Calculated properties

BaNi(SeO4)2 in R-3 by r2SCAN+U → rms displacement at 298 K (O, c) 0.115 Å, rms displacement at 298 K (O, perpendicular to c) 0.099 Å
rhombohedral CaHfN2 in R-3m by r²SCAN → rms displacement at 298 K (Ca, c) 0.063 Å, rms displacement at 298 K (Ca, perpendicular to c) 0.064 Å, rms displacement at 298 K (Hf, c) 0.056 Å, rms displacement at 298 K (Hf, perpendicular to c) 0.056 Å, rms displacement at 298 K (N, c) 0.063 Å, rms displacement at 298 K (N, perpendicular to c) 0.064 Å
NASICON-type MnO24P6Ti4 by r2SCAN+U → rms displacement at 298 K (Mn, c) 0.071 Å, rms displacement at 298 K (Mn, perpendicular to c) 0.116 Å, rms displacement at 298 K (Ti, c) 0.066 Å, rms displacement at 298 K (Ti, perpendicular to c) 0.068 Å, rms displacement at 298 K (P, c) 0.074 Å, rms displacement at 298 K (P, perpendicular to c) 0.064 Å
tetragonal BaMnS5Y2 in I4/mcm by r²SCAN → rms displacement at 298 K (Ba, c) 0.116 Å, rms displacement at 298 K (Ba, perpendicular to c) 0.101 Å, rms displacement at 298 K (Y, c) 0.094 Å, rms displacement at 298 K (Y, perpendicular to c) 0.093 Å, rms displacement at 298 K (Mn, c) 0.078 Å, rms displacement at 298 K (Mn, perpendicular to c) 0.103 Å